Calculated properties

We ran r2SCAN+rVV10 on Ta1 Te4 V1 (space group P2/m) and found that its elastic modulus c44 is 10.0 GPa, its elastic modulus c55 is 9.1 GPa, its elastic modulus c66 is 34.0 GPa, its elastic modulus c15 is 0.3 GPa, its elastic modulus c25 is -0.3 GPa and its elastic modulus c35 is 0.3 GPa.

When B2 Ca3 S6 (space group C2/c) is calculated with r2SCAN meta-GGA, the elastic modulus c46 is -6.2 GPa.

We ran r2SCAN meta-GGA on LaNiC2 (space group Cc) and found that its elastic modulus c11 is 240 GPa, its elastic modulus c12 is 84.1 GPa, its elastic modulus c13 is 86.1 GPa, its elastic modulus c22 is 233 GPa, its elastic modulus c23 is 90.0 GPa and its elastic modulus c33 is 297 GPa.

We ran r2SCAN meta-GGA on barium pyroborate (space group P2₁/c) and found that its elastic modulus c46 is -4.3 GPa.

When Co1 Mn2 O4 Si1 (space group Cm) is calculated with r2SCAN+U, the elastic modulus c11 is 133 GPa, the elastic modulus c12 is 89.5 GPa, the elastic modulus c13 is 90.5 GPa, the elastic modulus c22 is 194 GPa, the elastic modulus c23 is 91.6 GPa and the elastic modulus c33 is 108 GPa.

When Mg1 Pd3 Sc2 (space group P4/mmm) is calculated with r2SCAN meta-GGA, the elastic modulus c11 is 148 GPa, the elastic modulus c12 is 96.4 GPa, the elastic modulus c13 is 91.7 GPa, the elastic modulus c33 is 150 GPa, the elastic modulus c44 is 45.4 GPa and the elastic modulus c66 is 52.3 GPa.

We ran r2SCAN meta-GGA on Bi2 Cu1 S5 Sc1 (space group Cmc2₁) and found that its elastic modulus c44 is 26.5 GPa, its elastic modulus c55 is 24.7 GPa and its elastic modulus c66 is 15.3 GPa.

When HfZrPt2Cu2In2 (space group P-4m2) is calculated with r2SCAN meta-GGA, the elastic modulus c11 is 239 GPa, the elastic modulus c12 is 90.6 GPa, the elastic modulus c13 is 149 GPa, the elastic modulus c33 is 178 GPa, the elastic modulus c44 is 73.7 GPa and the elastic modulus c66 is 14.3 GPa.

We ran r2SCAN meta-GGA on Na3OCl (space group Pm-3m) and found that its elastic modulus c11 is 82.0 GPa, its elastic modulus c12 is 15.0 GPa and its elastic modulus c44 is 21.5 GPa.

When Dy2 Mo2 O7 (space group I4₁/a) is calculated with r2SCAN+U, the elastic modulus c16 is -1.0 GPa.

We ran r2SCAN+rVV10 on Ag2CuAlTe4 (space group I-4) and found that its elastic modulus c11 is 56.3 GPa, its elastic modulus c12 is 55.2 GPa, its elastic modulus c13 is 50.0 GPa, its elastic modulus c33 is 57.0 GPa, its elastic modulus c44 is 8.9 GPa and its elastic modulus c66 is 14.6 GPa.

We ran r2SCAN meta-GGA on As1 Pt5 Tl1 (space group P4/mmm) and found that its elastic modulus c11 is 256 GPa, its elastic modulus c12 is 196 GPa, its elastic modulus c13 is 158 GPa, its elastic modulus c33 is 275 GPa, its elastic modulus c44 is 49.9 GPa and its elastic modulus c66 is 92.3 GPa.

When Sr6PdCu (space group R-3) is calculated with r2SCAN meta-GGA, the elastic modulus c11 is 29.2 GPa, the elastic modulus c12 is 9.6 GPa, the elastic modulus c13 is 9.8 GPa, the elastic modulus c33 is 35.9 GPa, the elastic modulus c44 is 9.6 GPa and the elastic modulus c14 is -1.8 GPa.

We ran r2SCAN meta-GGA on double perovskite Sm₂MgIrO₆ and found that its elastic modulus c46 is -4.1 GPa.

We ran r2SCAN+rVV10 on C₅H₆BiCl₄N (space group Cc) and found that its elastic modulus c11 is 24.4 GPa, its elastic modulus c12 is 14.5 GPa, its elastic modulus c13 is 5.0 GPa, its elastic modulus c22 is 38.1 GPa, its elastic modulus c23 is 8.9 GPa and its elastic modulus c33 is 20.4 GPa.

When C₁₄H₁₁Br₂N (space group P2₁) is calculated with r2SCAN+rVV10, the elastic modulus c46 is -1.5 GPa.

We ran r2SCAN meta-GGA on pseudowollastonite-type barium metagermanate and found that its elastic modulus c44 is 39.2 GPa, its elastic modulus c55 is 40.6 GPa, its elastic modulus c66 is 26.7 GPa, its elastic modulus c15 is 1.0 GPa, its elastic modulus c25 is -2.5 GPa and its elastic modulus c35 is 3.1 GPa.

We ran r2SCAN meta-GGA on Mg7In3 (space group C2/m) and found that its elastic modulus c11 is 76.3 GPa, its elastic modulus c12 is 28.8 GPa, its elastic modulus c13 is 31.5 GPa, its elastic modulus c22 is 74.9 GPa, its elastic modulus c23 is 30.0 GPa and its elastic modulus c33 is 74.3 GPa.

We ran r2SCAN meta-GGA on La1 O3 Pt1 (space group C2/m) and found that its elastic modulus c46 is -11.9 GPa.

When chalcopyrite silver aluminium diselenide is calculated with r2SCAN meta-GGA, the elastic modulus c11 is 78.1 GPa, the elastic modulus c12 is 50.6 GPa, the elastic modulus c13 is 51.4 GPa, the elastic modulus c33 is 69.1 GPa, the elastic modulus c44 is 21.5 GPa and the elastic modulus c66 is 26.4 GPa.

When Ga3 Ir2 Mg3 Rh1 (space group P-62m) is calculated with r2SCAN meta-GGA, the elastic modulus c11 is 236 GPa, the elastic modulus c12 is 120 GPa, the elastic modulus c13 is 86.3 GPa, the elastic modulus c33 is 172 GPa and the elastic modulus c44 is 55.4 GPa.

When As1 F1 O1 (space group Cc) is calculated with r2SCAN+rVV10 and r2SCAN, the elastic modulus c46 is 0.1 GPa.

We ran r2SCAN meta-GGA on lithium aluminum diselenide (space group Pna2₁) and found that its elastic modulus c44 is 20.5 GPa, its elastic modulus c55 is 15.7 GPa and its elastic modulus c66 is 22.6 GPa.

When Ba1 O5 Zr2 (space group C2/m) is calculated with r2SCAN meta-GGA, the elastic modulus c11 is 185 GPa, the elastic modulus c12 is 95.2 GPa, the elastic modulus c13 is 88.5 GPa, the elastic modulus c22 is 285 GPa, the elastic modulus c23 is 93.3 GPa and the elastic modulus c33 is 151 GPa.

When Au4 Pt2 Sr1 (space group I4/mmm) is calculated with r2SCAN meta-GGA, the elastic modulus c11 is 175 GPa, the elastic modulus c12 is 139 GPa, the elastic modulus c13 is 95.1 GPa, the elastic modulus c33 is 225 GPa, the elastic modulus c44 is 29.8 GPa and the elastic modulus c66 is 57.5 GPa.

We ran r2SCAN+rVV10 on Cr1 P2 Se6 (space group R3) and found that its elastic modulus c15 is 2.3 GPa.

We ran r2SCAN meta-GGA on Ca2Ir2Sn (space group Immm) and found that its elastic modulus c11 is 180 GPa, its elastic modulus c12 is 97.5 GPa, its elastic modulus c13 is 61.7 GPa, its elastic modulus c22 is 226 GPa, its elastic modulus c23 is 32.8 GPa and its elastic modulus c33 is 119 GPa.

When Bi1 F7 Ge1 (space group P2₁) is calculated with r2SCAN meta-GGA, the elastic modulus c44 is 24.9 GPa, the elastic modulus c55 is 29.6 GPa, the elastic modulus c66 is 62.6 GPa, the elastic modulus c15 is 7.7 GPa, the elastic modulus c25 is 8.7 GPa and the elastic modulus c35 is -5.9 GPa.

When Cr1 Mn3 O24 P6 (space group R3) is calculated with r2SCAN+U, the elastic modulus c15 is 5.9 GPa.

When As2 O7 Pd2 (space group C2/m) is calculated with r2SCAN meta-GGA, the elastic modulus c11 is 87.7 GPa, the elastic modulus c12 is 48.2 GPa, the elastic modulus c13 is 57.6 GPa, the elastic modulus c22 is 217 GPa, the elastic modulus c23 is 70.5 GPa and the elastic modulus c33 is 84.3 GPa.

When Be4 O7 Te1 (space group F-43m) is calculated with r2SCAN meta-GGA, the elastic modulus c11 is 319 GPa, the elastic modulus c12 is 143 GPa and the elastic modulus c44 is 152 GPa.

We ran r2SCAN+rVV10 on Au1 Br1 F6 (space group P2₁) and found that its elastic modulus c46 is 3.1 GPa.